Simulation summary

When ZrTeS4 (space group P2/m) is calculated with r²SCAN+D3(BJ), the unit cell volume is 142.2 Å³, the number of atoms in the cell is 6 and the volume per atom is 23.70 Å³. We ran DFT-r2SCAN on SrCo2H6 (space group P4/mmm, #123) and found that its unit cell volume is 82.08 Å³, its number of formula units Z is 1 and its volume per atom is 9.120 Å³.